Computed values

At the HSEsol level, CuMgBeAlS4 [Pc, #7] shows a unit cell volume (16 atoms) of 288.0 Å³ and a volume per atom of 18.00 Å³.
According to DFT-PBEsol, Ca4MgS5 [Immm, #71] has a unit cell volume (Z = 2) of 427.7 Å³.
At the DFT (r2SCAN) level, W4MoN5 [Cm, #8] shows a unit cell volume of 204.8 Å³ and a number of formula units Z of 2.
At the DFT-PBEsol level, Ti2CN [P4/mmm] shows a unit cell volume of 38.27 Å³ and a number of formula units Z of 1.
At the DFT-PBEsol level, LuSeF [Cmcm, #63] shows a unit cell volume (Z = 4) of 241.7 Å³ and a volume per atom of 20.14 Å³.
According to r²SCAN+rVV10, AuVO4 [Cc, #9] has a unit cell volume (24 atoms) of 359.3 Å³.
At the MACE-MPA-0 (machine-learned potential) level, SrSc2SnO6 [R32, #155] shows a unit cell volume (hexagonal axes) of 403.4 Å³, a number of formula units Z of 3 and a volume per atom of 13.45 Å³.
At the r²SCAN+rVV10 level, CuPd3O8 [C2/m, #12] shows a unit cell volume of 266.2 Å³ and a number of formula units Z of 2.
At the MACE-MPA-0 (machine-learned potential) level, Ca3ZnO4 [Pm-3m, #221] shows a unit cell volume of 105.5 Å³, a number of formula units Z of 1 and a volume per atom of 13.18 Å³.
At the r²SCAN+rVV10 level, (C6H18N2)Cl2 [P-1, #2] shows a unit cell volume (28 atoms) of 236.0 Å³.
According to PBEsol, at 300 K with vibrations, on the crystal relaxed again in that, monoclinic NaNiO2 has a unit cell volume (Z = 2) of 79.12 Å³.
At the vdW-DF3-opt1 level, Sb2Se3 [P-3m1, #164] shows a unit cell volume of 136.7 Å³ and a number of formula units Z of 1.
According to DFT-PBEsol, GeS2 [I-42d] has a unit cell volume of 280.2 Å³ and a number of formula units Z of 4.
According to DFT (r2SCAN), Fe3V3AsSe3 [R3m, #160] has a unit cell volume (hexagonal axes, Z = 3) of 510.0 Å³.
According to DFT (r2SCAN), SnSb3 [R-3m] has a unit cell volume (hexagonal axes, Z = 6) of 740.4 Å³.
At the DFT (r2SCAN) level, LiNi2Si2 [P-3m1, #164] shows a unit cell volume (Z = 1) of 59.45 Å³.
According to PBE+D3(BJ), Bi4Se3Te3 [P2/m, #10] has a unit cell volume of 309.4 Å³ and a number of formula units Z of 1.
At the LAK level, ZrTa2SiC4 [P3m1, #156] shows a unit cell volume (8 atoms) of 111.5 Å³ and a volume per atom of 13.94 Å³.
At the AM05 level, PdNiGeSi [Pmc21] shows a unit cell volume (Z = 2) of 110.0 Å³.
At the DFT (r2SCAN) level, Mg3Au2 [I4/mmm] shows a unit cell volume (10 atoms) of 181.2 Å³ and a volume per atom of 18.12 Å³.
At the DFT-PBEsol level, KCaIrH6 [F-43m, #216] shows a unit cell volume (36 atoms) of 415.9 Å³.
At the DFT (r2SCAN) level, Cu3TaTe4 [P-43m, #215] shows a unit cell volume of 211.9 Å³, a number of atoms in the cell of 8 and a volume per atom of 26.49 Å³.
At the r²SCAN+rVV10 level, Rb5LiO2Te [P4/mmm, #123] shows a unit cell volume (9 atoms) of 289.3 Å³.
At the r²SCAN+rVV10 level, GaAlSi2As2 [P6_3mc, #186] shows a unit cell volume of 261.0 Å³ and a number of formula units Z of 2.
According to DFT (r2SCAN), Cd5OS4 [I-4m2, #119] has a unit cell volume (Z = 2) of 463.0 Å³.
At the MACE-MPA-0 (machine-learned potential) level, CrTaN2 [Cm, #8] shows a unit cell volume (Z = 2) of 78.20 Å³.
At the SevenNet-l3i5 (machine-learned potential) level, Hf3SnO8 [P-43m] shows a unit cell volume (12 atoms) of 135.5 Å³ and a volume per atom of 11.29 Å³.
At the DFT-PBEsol level, Sc4Al3N7 [R-3m, #166] shows a unit cell volume (hexagonal axes) of 417.3 Å³ and a number of formula units Z of 3.
At the DFT-PBEsol level, SrPb5S6 [C2/m] shows a unit cell volume (24 atoms) of 622.2 Å³.
According to rev-vdW-DF2, ZrTi3NbN5 [I4mm, #107] has a unit cell volume of 208.4 Å³ and a number of formula units Z of 2.
At the DFT (r2SCAN) level, V5Ga3 [I4/mcm, #140] shows a unit cell volume of 451.5 Å³, a number of formula units Z of 4 and a volume per atom of 14.11 Å³.
According to DFT (r2SCAN), BaMg2PtGe [I4mm, #107] has a unit cell volume (10 atoms) of 237.4 Å³.